According to DFT (r2SCAN), AgNO3 [Ama2] has a volumetric mass density of 4.27 g/cc, an energy above the lowest-energy combination of other phases of 23 meV atom⁻¹ and an energy of cohesion of 3.51 eV atom⁻¹. Experimentally, AgNO3 (orthorhombic, Pbca) has a density of 4.35 g/cm³. According to DFT (r2SCAN), RuGdGe [Pnma] has an E_form of -0.7 eV atom⁻¹. According to DFT (r2SCAN), Ga8CoLu2 [P4/mmm] has a total magnetic moment per atom of 0.0 μB/atom. According to DFT (r2SCAN), RuMoCu2 [P4/mmm] has a theoretical band-gap energy of 0.0 eV.